DFT results

formula  symmetry  theory  cell volume V [Å³]  number of atoms in the cell
MgHgS2  P3m1  PBEsol  288.1  12